r²SCAN run on Te32Se24Ge22Sb22 glass (remark: a learned potential made the glass) finished: total dielectric constant (electronic + ionic) = 26.9